First-principles data

CsRbHfBr6 (P-31c) / r2SCAN+rVV10 / volume of the unit cell: 736.0 Å³ / number of atoms in the cell: 18 / volume per atom: 40.89 Å³
Pr$_{3}$Ir$_{7}$Ga$_{2}$ (R-3m) / r2SCAN / unit cell volume (hexagonal axes): 653.4 Å³ / number of atoms in the cell: 36
Ca$_{5}$PdAg$_{4}$ (P4/mmm) / PET-OMat-S (machine-learned potential) / unit cell volume: 250.1 Å³ / number of atoms in the cell: 10 / volume per atom: 25.01 Å³
Cu$_{2}$SiSe$_{4}$ (I-42m) / PET-OMat-S (machine-learned potential) / cell volume: 318.2 Å³ / number of atoms in the cell: 14 / volume per atom: 22.73 Å³
BiCuO$_{2}$ (C2/m) / r2SCAN / cell volume V: 276.6 Å³ / number of atoms in the cell: 16 / volume per atom: 17.29 Å³
rock-salt boron phosphide / WC / conventional cell volume (8 atoms): 79.57 Å³
Bi₄SOSe₂Cl₄ (Cm, No. 8) / PET-OMat-S+D3(BJ) (machine-learned potential) (remark: doubtful: it relaxed to a cell whose proportions differ from the given one's by over 8%) / unit cell volume (24 atoms): 650.7 Å³ / volume per atom: 27.11 Å³
Hg$_{3}$Se$_{2}$S (Cm) / HSE06 / unit cell volume: 339.4 Å³ / number of atoms in the cell: 12
Fe$_{2}$Co$_{2}$Ni (R3m) / EAM (force field) / unit cell volume (hexagonal axes, Z = 3): 169.4 Å³
Li5CuO4 (C2/m) / MACE-MPA-0 (machine-learned potential) / conventional cell volume (20 atoms): 200.7 Å³
trimanganese silicide (Mn$_{3}$Si) (Pm-3n) / HSE06 (remark: doubtful) / unit-cell volume (Z = 2): 123.6 Å³
Ti$_{2}$MnFe (Pm-3m) / PET-OMat-S (machine-learned potential) / cell volume: 209.0 Å³ / number of formula units Z: 4